First-principles data

Compound & Space group & Functional & Result \\
\hline
tetragonal CuSr$_{2}$LiO$_{4}$ & No. 123 & GGA-PBEsol & unit-cell volume (8 atoms) 103.0 Å³ \\
orthorhombic SnZn$_{2}$O$_{4}$ & No. 55 & r2SCAN+rVV10 & cell volume 160.1 Å³; number of formula units Z 2 \\
monoclinic ZnMgLi$_{5}$As$_{3}$ & No. 8 & r²SCAN & volume of the conventional unit cell 336.2 Å³; number of formula units Z 2 \\
rhombohedral HfOS & No. 166 & r2SCAN+rVV10 & unit cell volume (hexagonal axes, 18 atoms) 296.5 Å³ \\
face-centered cubic Ru & - & PET-OMAD-S (machine-learned potential) & volume of the unit cell 53.49 Å³; number of atoms in the cell 4; volume per atom 13.37 Å³ \\
SrPd11Si & C2/m & r²SCAN & unit cell volume (Z = 2) 427.4 Å³ \\
PdAg & P-6m2 & MACE-MPA-0 (machine-learned potential) & unit cell volume 33.09 Å³; number of atoms in the cell 2; volume per atom 16.54 Å³ \\
Li2MgNb2O7 & I4/mmm & GGA-PBEsol & unit cell volume (24 atoms) 273.9 Å³ \\
monoclinic IrP$_{4}$ & No. 14 & r²SCAN & cell volume V 156.3 Å³; number of formula units Z 2 \\
AgInSnTeSe3 & No. 1 & HSE & cell volume V (7 atoms) 214.9 Å³ \\
monoclinic InAl$_{2}$GaAs$_{2}$PSb & No. 6 & BEEF-vdW & unit-cell volume 209.8 Å³; number of atoms in the cell 8 \\
Zr2NiSi3 & P63/mmc & GGA-PBEsol & cell volume 173.0 Å³; number of atoms in the cell 12 \\
orthorhombic NbNa$_{2}$O$_{2}$N & No. 36 & r2SCAN+rVV10 & unit cell volume 339.1 Å³; number of atoms in the cell 24; volume per atom 14.13 Å³ \\
tetragonal LiAu$_{3}$Y$_{4}$ & No. 123 & vdW-DF3-opt1 & conventional cell volume 183.7 Å³; number of formula units Z 1 \\
monoclinic Cu$_{3}$TiP$_{2}$ & No. 12 & r2SCAN+rVV10 & volume of the conventional unit cell (48 atoms) 639.4 Å³ \\
hexagonal LiNaO & No. 194 & DFT-LDA & volume of the unit cell (Z = 2) 59.28 Å³; volume per atom 9.880 Å³ \\